Simulation summary

compound & symmetry & system & functional & theoretical band-gap energy [eV] \\
\hline
K4AuI2Cl & Cmmm & - & DD-PBE0 & 4.6 \\
RbCrOsO$_{6}$ & P312, #149 & - & HSE & 1.2 \\
La2Pt2O5 & P42/m & - & HSE & 3.2 \\
CF$_{4}$ phase II & - & at 4 GPa & r2SCAN0 & 13.9 \\